Calculated properties

r2SCAN-L predicts that SrCu2Sn2 (C2/m) (+1% uniaxial strain along [001]) has a density of states N(E) averaged over approximately E_F ± 0.2 eV of 0.392 states/eV per atom.
r2SCAN+U+rVV10 gives KMnCl4 (C2/c) a net magnetization of 0.0 μB per atom.
r2SCAN+SOC gives full-Heusler Co2ZrGa (Fm-3m) an orbital contribution to the Co magnetic moment with spins oriented along the c axis of 0.044 μB and a local orbital moment on Co for spin quantisation along the a axis of 0.047 μB.
r2SCAN+SOC predicts that NbIBrCl2 (Immm) has a valence-band spin splitting of 0.00 meV, a valence-band linear Rashba/Dresselhaus spin-splitting coefficient of 0.00 eV Å, a conduction-electron spin splitting of 0.00 meV and a conduction-band spin-splitting constant α of 0.00 eV Å.